Simulation summary

[GGA-PBEsol] ZnAg3Zr4Bi4 (space group I4mm), on the lattice of Mg3ZnZr4Bi4: lowest optical phonon at the zone centre (negative if imaginary) = 54.86 cm⁻¹
[r2SCAN meta-GGA] La3Ni6Zn5 (space group Immm): elastic constant (C44) = 35.0 GPa, elastic constant (C55) = 58.3 GPa, elastic constant (C66) = 5.9 GPa
[r2SCAN+rVV10] C12H16F6N2O4V2 (space group P-1, #2): energy above hull = 151 meV/atom, cohesive energy = 4.87 eV/atom, density = 2.02 g/cm³
[r2SCAN meta-GGA] Nb3Te4 (space group P6_3/m, #176): highest phonon energy = 31 meV
[r2SCAN meta-GGA] Ba8Pd2In3 (space group C2/m, #12): mean Bader basin volume (Ba) = 35.9 Å³, mean Bader basin volume (Pd) = 44.8 Å³, mean Bader basin volume (In) = 53.5 Å³
[r2SCAN+SOC] SrSn4Te5 (space group Immm, #71) (remark: The undoped crystal's own electrons and holes change the coefficient by 10 μV/K or more up to 10¹⁸ per cm³ at 600 K and up to 10¹⁹ at 900 K, and the second set's often at heavier doping and lower temperature too. Those values hang on the gap, and on giving electrons and holes the same relaxation time. r2SCAN usually makes a gap too narrow. HSE06 gives these bands a gap of 0.48 eV): undoped Seebeck coefficient (a, 300 K) = 231 μV/K, undoped Seebeck coefficient (a, 600 K) = 138 μV/K, undoped Seebeck coefficient (a, 900 K) = 72 μV/K, undoped Seebeck coefficient (b, 300 K) = 29 μV/K, undoped Seebeck coefficient (b, 600 K) = -22 μV/K, undoped Seebeck coefficient (b, 900 K) = -32 μV/K
[GGA-PBEsol] Pb2ZnS2Se (space group Cmc2_1, #36), biaxially strained by -1% in the (001) plane: mean electron mass = 0.36 m_e
[r2SCAN+rVV10] amorphous Si59Ge24Al17 oxide (remark: a learned potential made the glass; this method failed its lab check; its conductivities tend to be low): Allen-Feldman thermal conductivity (100 K) = 0.421 W/(m K), Allen-Feldman thermal conductivity (150 K) = 0.563 W/(m K), Allen-Feldman thermal conductivity (200 K) = 0.657 W/(m K), Allen-Feldman thermal conductivity (250 K) = 0.724 W/(m K), Allen-Feldman thermal conductivity (400 K) = 0.841 W/(m K), Allen-Feldman thermal conductivity (500 K) = 0.883 W/(m K)
[r2SCAN+U] YMn4Am3O12 (space group Pm, #6): nearest neighbours (Mn–O) = 1.91 Å, nearest neighbours (Y–O) = 2.27 Å, nearest neighbours (Am–O) = 2.32 Å
[r2SCAN shifted to the HSE06 gap+SOC] Na2UTiO6 (space group R3, #146): refractive index at 589 nm (across c) = 2.12, refractive index at 589 nm (along c) = 1.89
[r2SCAN shifted to the HSE06 gap] BaBiO(AsO4) (space group C2/m): onset of direct absorption at 1 per μm = 4.61 eV, theoretical onset above band gap = 0.35 eV, onset of direct absorption at 10 per μm = 5.09 eV, direct absorption at 589 nm = 0.00 per μm, efficiency of an ideal solar cell 0.5 μm thick by direct absorption = 0.0 %
[r2SCAN+DMFT at 600 K with a fixed double counting] FeNiB (space group Fmmm, #69), double counting: fixed, bands: r2scan, kelvin: 600: magnetic ions' share of the states at the poorer edge of the gap by DMFT, taken as 0 if there is no gap or a wide band sets it = 0.00 %
[r2SCAN meta-GGA] Cu2AgGa (space group Pmmn, #59): field gradient Vzz (Cu) = -0.24 ×10²¹ V/m², field gradient's asymmetry (Cu) = 0.81, quadrupole coupling size (Cu) = 1.27 MHz, highest NQR line (Cu) = 0.698 MHz, field gradient Vzz (Ag) = -3.49 ×10²¹ V/m², field gradient's asymmetry (Ag) = 0.07
[SOGGA] (100)-oriented WFe2Ni surface (space group I-4m2, #119), 5.4 Å thick film: theoretical band gap = 0.00 eV
[r2SCAN+rVV10] Hg(NO3)I (space group Pnma): bulk over shear modulus = 3.13, longitudinal sound speed = 2.03 km/s, transverse sound speed = 0.96 km/s, mean sound speed = 1.08 km/s, Debye temperature = 119 K, minimum lattice thermal conductivity = 0.30 W/(m K)
[r2SCAN+rVV10] KUI2Br8 (space group P-1, #2): hole mass within layers = 7.2 m_e, hole density of states mass = 9.0 m_e, effective density of valence states at 300 K = 6.8e+20 per cm³, distance to the next valence band of its spin = 0.00 eV, distance to the valence top of the other spin = 0.01 eV
[r2SCAN+rVV10] (Bi2O3)0.46(PbO)0.35(ZnO)0.19 glass (remark: a learned potential made the glass; the cells have voids; this method failed its lab check; its conductivities tend to be low): Allen-Feldman thermal conductivity (600 K) = 0.435 W/(m K)
[r2SCAN+SOC] LaZn2HgSi (space group Fmm2, #42): volume = 20.2 Å³/atom
[HSE06 hybrid DFT] K4CrO4(NO3)2 (space group P2_1/c, #14): theoretical band gap = 4.73 eV
[r2SCAN meta-GGA] ordered zinc-blende InGaAs2, Cu diffusing interstitially, q = +1 (remark: The lowest form's or the saddle's largest moves, in the smaller cell and then in HSE06, add up to over 0.8 Å, so HSE06's value is less sure): migration barrier (within the (0 0 1) plane) = 0.40 eV, upper bound on the migration barrier (in all three dimensions) = 0.45 eV
[r2SCAN meta-GGA] AuRhO2 (space group P6_3/mmc, #194): mean electron mass = 0.55 m_e
[r2SCAN, with independent particles] Ti4V3Mn5 (space group Amm2, #38): film's extinction coefficient k at 193 nm = 2.19, film's refractive index n at 193 nm = 0.85
[r2SCAN meta-GGA] Sr6PtAg2 (space group P2_1/c, #14): states at Fermi level with spin-orbit coupling = 0.62 per eV per atom
[r2SCAN+rVV10] NaSr2PuTe4 (space group P2/m, #10): distance to the next valence band of its spin = 0.10 eV